Computed values

barium copper platinum oxide (Ba$_2$CuPtO$_6$) in P-3m1, no. 164 by r2SCAN+U => density of states at the Fermi energy including spin-orbit interaction 0.17 per eV per atom
NbPd3Pt4 in I4/mmm by r2SCAN meta-GGA => density of states at the Fermi energy including spin-orbit interaction 0.72 per eV per atom